compound	space group	case	theory	remark	top zone-centre optical mode [cm⁻¹]
Co2NiSi2	P3m1	-	MACE-MPA-0 (machine-learned potential)	without LO-TO splitting	357
B20 PdAl	-	strained +1.5% in shear between [110] and [001]	r2SCAN meta-GGA	without LO-TO splitting	343
trigonal Cu2ZrBi2	P-3m1, trigonal	-	DFT-LDA	without LO-TO splitting	211
tetragonal LiSrP	P4/nmm, tetragonal	-	PET-OMat-S (machine-learned potential)	without LO-TO splitting	409
tetragonal Cs2KMoBrF5	I4mm, tetragonal	+3% biaxial strain in (001), no Poisson relaxation	CHGNet 0.3.0+D3(BJ) (machine-learned potential)	without LO-TO splitting	480
tetragonal WO3	P4/nmm, tetragonal	-	PET-OMat-S (machine-learned potential)	without LO-TO splitting	983
Sr2In2Si2PN5	P1	-	DFT (PBEsol)	without LO-TO splitting	884
rhombohedral InGa4As3Sb2	R3m, rhombohedral	-	SevenNet-l3i5 (machine-learned potential)	without LO-TO splitting	227